formula	space group	system	theory	energy in LDA above the mixture of its competing phases [meV per atom]
Na5LiB6O12	C2	compare: mixture	LDA against the same mixture relaxed again	11